{"formula": "Al₆CuIr", "sg": "P4/mmm, No. 123", "xc": "PET-MAD-S 1.6 (machine-learned potential)", "C44 [GPa]": 53.12, "Poisson's ratio νH in the Hill approximation": 0.301, "longitudinal sound velocity vl (polycrystalline) [km s⁻¹]": 5.789, "transverse elastic wave velocity in the polycrystal [km s⁻¹]": 3.091, "Debye temperature (elastic) [K]": 424.4}
{"formula": "RbF·2H2O", "sg": "Pmc21", "xc": "r2SCAN+rVV10", "⟨q_Bader⟩(Rb) [e]": 0.90, "⟨q_Bader⟩(O) [e]": -1.28, "⟨q_Bader⟩(H) [e]": 0.62, "⟨q_Bader⟩(F) [e]": -0.83}